DFT results

Calculations on Ag$_4$Br$_2$I$_3$Cl$_3$ (Cm) with PBEsol+D3(BJ) (remark: doubtful: it includes the strain energy of another functional's geometry) yield a mixing energy relative to Ag$_2$BrCl$_3$ and Ag$_2$BrI$_3$ in the Pm structure of -2.893 meV per atom.